Within r2SCAN meta-GGA, Ti6Cr5Al (#71) (remark: another spin order may be lower) is found to have a net magnetic moment of 7.57 μB per formula unit.

Within r2SCAN meta-GGA, Co5Ge2Si3 (C2/m) (remark: another spin order may be lower) is found to have a magnetic moment of 2.97 μB per formula unit.

LaFe4Sb12 (#204) was studied in PBE0 (remark: in its own antiferromagnetic order), where its magnetic moment per formula unit equals 0.00 μB.

LiTl2TiCl6 (#148) was studied in r2SCAN+rVV10 (remark: another spin order may be lower), where its net moment per formula unit equals 1.0 μB.

Mo5As2P4 (P-6m2) was studied in r2SCAN meta-GGA, where its total spin moment equals 0.00 μB per formula unit.

RuCo2GeSi2 (#99) was studied in TASK (remark: another spin order may be lower), where its net magnetic moment per formula unit equals 1.80 μB.

Ti3Ge (I-4) was studied in r2SCAN meta-GGA (remark: the magnetic order is undecided), where its total magnetic moment equals 0.00 μB/formula unit.

Within r2SCAN meta-GGA, BaInAlSi (#139) is found to have a magnetic moment of 0.00 μB per formula unit.

RbEu2Ta3O10 (#123) was studied in r2SCAN meta-GGA (remark: the magnetic order is undecided), where its magnetic moment equals 0.00 μB/formula unit.

Within r2SCAN meta-GGA, Ta3Mo2Ni4 (#139) is found to have a magnetic moment of 0.00 μB per formula unit.

MnCoRuZn (#216) was studied in r2SCAN meta-GGA, where its net magnetic moment equals 0.00 μB per formula unit.

Within SCAN, TiTaO4 (#31) is found to have a total spin moment of 0.51 μB/formula unit.

Within DFT-LDA, Ca3NiSn3 (#12) is found to have a magnetic moment of 0.00 μB/formula unit.

YMo16O44 (R-3) was studied in r2SCAN meta-GGA (remark: the magnetic order is undecided), where its total magnetic moment per formula unit equals 1.00 μB.

Within r2SCAN meta-GGA, Li5NiO4 (#41) is found to have a magnetic moment of 0.00 μB/formula unit.

Within HSE06+D3, CrF3 (R-3c) (remark: D3 may have made this false; in its own antiferromagnetic order) is found to have a net magnetic moment of 0.00 μB per formula unit.